First-principles data

Calculations on CsV3O8 (cesium trivanadate) (space group P2_1/m) with PBE+U yield a cell volume V (24 atoms) of 380.4 Å³ and a volume per atom of 15.85 Å³. With DFT (LDA), we obtain for Ag2NiSn (space group F-43m) a cell volume V of 250.3 Å³ and a number of formula units Z of 4. Calculations on K2InH5 (space group P4/mmm) with DFT (LDA) yield a cell volume V of 127.0 Å³ and a number of atoms in the cell of 8. Calculations on Cd3HgMg2O6 (space group P1) with MACE-MPA-0 (machine-learned potential) yield a cell volume V of 185.3 Å³, a number of formula units Z of 1 and a volume per atom of 15.45 Å³. With r2SCAN+D4, we obtain for Cd6SeS3Te2 (space group C2) a cell volume V (Z = 2) of 687.6 Å³. With hybrid DFT (HSE06), we obtain for Sc6GeTe3Se2 (space group C2/m) a cell volume V (24 atoms) of 546.7 Å³. With DFT (r2SCAN), we obtain for Sr4SeTe3 (space group Cmmm) a cell volume V of 575.4 Å³ and a number of formula units Z of 2. With DFT-PBEsol, we obtain for Ba2Nb2O7 (space group Ima2) a cell volume V of 649.4 Å³ and a number of atoms in the cell of 44. With r2SCAN+U+rVV10, we obtain for MnGaO3F (space group Imma) a cell volume V of 233.0 Å³, a number of atoms in the cell of 24 and a volume per atom of 9.710 Å³. With r2SCAN+rVV10, we obtain for WSSe (space group P3m1) a cell volume V of 232.2 Å³, a number of formula units Z of 4 and a volume per atom of 19.35 Å³. With MACE-MPA-0 (machine-learned potential), we obtain for ScP (scandium phosphide) (space group P6_3/mmc) a cell volume V of 152.5 Å³ and a number of atoms in the cell of 8. With PET-MAD-S 1.6 (machine-learned potential), we obtain for SrCdF4 (space group P4/mmm) a cell volume V (6 atoms) of 87.05 Å³.